First-principles data

Formula  Symmetry  Theory  Result
rhombohedral BiO$_{6}$ScTi$_{2}$  R3, no. 146  PET-OMat-S (machine-learned potential)  unit cell volume (hexagonal axes, Z = 3) 358.8 Å³; volume per atom 11.96 Å³
alpha-cristobalite silica  P4$_{1}$2$_{1}$2, no. 92  Vashishta (force field)  unit cell volume (Z = 4) 162.5 Å³
orthorhombic Br$_{4}$CsCu$_{2}$Tl  I222, no. 23  GGA-PBEsol  unit cell volume (16 atoms) 532.3 Å³
hexagonal zinc silicon nitride  P-6m2, no. 187  LDA  unit cell volume 44.26 Å³; number of atoms in the cell 4